{"compound": "intermetallic RhNi2Zn3", "space_group": "P4/mmm, tetragonal", "method": "DFT-PBEsol", "E_form [eV per atom]": -0.31}
{"compound": "intermetallic IrPt7Ni2", "space_group": "Cm, monoclinic", "method": "SOGGA", "remark": "doubtful: it includes the strain energy of another functional's geometry", "E_form [eV per atom]": 0.01}